Within DFT-r2SCAN, Cd2ZnS3 (space group Imm2) is found to have an electrons' distance to the next band at their edge of 2.71 eV, a holes' least distance to the next band, among the states near their edge of 0.00 eV, a hole mass in the lightest direction of 0.50 mₑ, a hole mass in the heaviest direction of 1.60 mₑ, a distance from the holes' edge to the other spin's of 0.00 eV and a holes' distance to the next band at their edge of 0.04 eV.